Computed values

Crystal, Symmetry, Method, Unit cell volume [Å³], Number of formula units Z
Ta2N3, P-4m2, r²SCAN, 51.05, 1